Computed values

With r²SCAN, we obtain for YZrRu2 [#225] a calculated electronic band gap of 0.00 eV. Calculations on ZnZrCl6 [#163] with HSE06 yield a calculated electronic band gap of 4.61 eV. Calculations on Ba2Cu2NiF12 [#2] with HSE06 yield a calculated electronic band gap of 1.44 eV. Calculations on RbLiWO4 [#82] (keeping the CsLiWO4 lattice) with PBEsol yield a calculated electronic band gap of 4.67 eV. Calculations on NdAsS [#62] with r²SCAN+rVV10 (remark: 4f levels left out) yield a calculated electronic band gap of 0.00 eV. Calculations on Ce2NiS4 [#11] with HSE06 yield a calculated electronic band gap of 0.00 eV. With GW (G₀W₀@r²SCAN), we obtain for HfSnO4 [I41/a] a calculated electronic band gap of 5.05 eV. Calculations on C12H24N6O6S4 [#2] with HSE06 yield a calculated electronic band gap of 4.40 eV.